According to r²SCAN, CsF₇Lu₂ (Cmmm) has an E_above_hull of 0.0 meV/atom, a crystal binding energy relative to isolated atoms of 5.69 eV atom⁻¹ and a mass density of 6.07 g/cc.